DFT results

A neutral S vacancy (VS) (site 1 of 7) in trigonal HfZr<sub>3</sub>S<sub>7</sub>Se (P3m1) (supercell of 36 atoms) was studied in TASK, where its net spin magnetization integrated over the cell equals 1.928 μ_B and its largest atomic spin magnetic moment equals 0.426 μ_B.